According to r²SCAN+D3, Cs3As (#185) has a conventional cell volume of 1108 Å³, a number of formula units Z of 6 and a volume per atom of 46.18 Å³.

At the MACE-MPA-0 (machine-learned potential) level, MoNi2Cu (#139) shows a conventional cell volume of 98.36 Å³ and a number of atoms in the cell of 8.

According to DFT-r2SCAN, K2NaTlO3 (#14) has a conventional cell volume of 523.6 Å³ and a number of formula units Z of 4.

At the DFT-PBEsol level, BaMgBiF (P4/nmm) shows a conventional cell volume of 208.1 Å³ and a number of formula units Z of 2.

According to DFT-r2SCAN, RbK2Ag3Sb2 (#166) has a conventional cell volume (hexagonal axes, 24 atoms) of 763.0 Å³ and a volume per atom of 31.79 Å³.

According to DFT-r2SCAN, La2GaAl2Sn (Ama2) has a conventional cell volume (48 atoms) of 1234 Å³.

At the PET-OMat-S+D3(BJ) (machine-learned potential) level, phenacite-type Ge3N4 shows a conventional cell volume of 174.9 Å³ and a number of atoms in the cell of 14.

According to DFT-r2SCAN, SrPbO2F2 (#115) has a conventional cell volume (Z = 1) of 87.96 Å³.